DFT results

Calculations on Cs<sub>2</sub>FH (P4/mmm) with r2SCAN+rVV10 yield a magnetic moment per atom of 0.00 μ_B/atom.